Computed values

When cubic MoO<sub>6</sub>Sr<sub>2</sub>Zn (ISPIN = 1) is calculated with r²SCAN, the formation energy from the elements is -2.6 eV/atom.
We ran HSE06 + spin-orbit coupling on holes in BiGaS3 (Ama2) and found that its Seebeck coefficient S at T = 300 K and doping concentration 1e+18 cm⁻³ is 614 uV/K, its Seebeck coefficient S at T = 300 K and doping concentration 1e+19 cm⁻³ is 418 uV/K, its Seebeck coefficient S at T = 300 K and doping concentration 1e+20 cm⁻³ is 231 uV/K and its Seebeck coefficient S at T = 300 K and doping concentration 1e+21 cm⁻³ is 79 uV/K.
When monoclinic Cr<sub>5</sub>RbSe<sub>8</sub> (No. 12) (300 K) is calculated with r²SCAN, the lattice thermal conductivity (k<sub>L</sub>) is 2.5 W/(m K), the isotope-pure lattice thermal conductivity (LTC) is 2.5 W/(m K), the lattice thermal conductivity at a grain size of 100 nm is 1.9 W/(m K), the lattice component of thermal diffusivity is 1.4 mm²/s, the volumetric heat capacity at constant volume is 1.76 MJ/(m³ K) and the anharmonic linewidth/frequency (heat-capacity-weighted, %) is 1.7.
When rhombohedral Ca<sub>2</sub>IrNi (No. 160) is calculated with r2SCAN + spin-orbit coupling, the μ<sub>orb</sub> of Ni (spins ∥ a) is 0.000 μ_B.
We ran r2SCAN + spin-orbit coupling on electrons in the conduction band of tetragonal Br<sub>2</sub>ORb<sub>4</sub> (No. 139) (remark: The undoped crystal's own electrons and holes change the coefficient by 10 μV/K or more up to 10¹⁸ per cm³ at 900 K, and the second set's often at heavier doping and lower temperature too. Those values hang on the gap, and on giving electrons and holes the same relaxation time. r2SCAN usually makes a gap too narrow. HSE06 gives these bands a gap of 1.70 eV) and found that its Seebeck coefficient S at T = 900 K and doping concentration 1e+18 cm⁻³ is -424 uV/K, its Seebeck coefficient S at T = 900 K and doping concentration 1e+19 cm⁻³ is -326 uV/K and its Seebeck coefficient S at T = 900 K and doping concentration 1e+20 cm⁻³ is -148 uV/K.
When hexagonal Ge<sub>3</sub>Mg<sub>6</sub>Sr<sub>2</sub> (No. 189) is calculated with r²SCAN, the mean imaginary dielectric constant ε₂ due to interband transitions at wavelengths of 800 to 2500 nm is 18.
When Ba3Se2S (Immm) is calculated with HSE06, the calculated VBM–CBM gap is 2.9 eV.
We ran r²SCAN on a MnP-type palladium monogermanide(011) slab (Ge-terminated, with Pd beneath) and found that its outward displacement of the outermost Ge atoms relative to the slab centre is -0.10 Å.